Simulation summary

Q: What does PBEsol give for orthorhombic Fe$_2$PdB [Cmcm] (remark: another spin order may be lower)?
A: The magnetic moment per formula unit is 4.28 μB.

Task: estimate the r2SCAN result for orthorhombic NiBaN [Pnma].
Answer: magnetic moment per formula unit 0.00 μB

Task: estimate the PBEsol result for SmCoSi [P4/nmm] (remark: other calculations of this phase find no net moment).
Answer: magnetic moment per formula unit 6.07 μB

Q: What does r2SCAN give for tetragonal CoCaC [P4$_2$/mmc]?
A: The magnetic moment per formula unit is 0.00 μB.